r2SCAN+U gives LiVF5 [C2/c] a unit cell volume (28 atoms) of 342.7 Å³.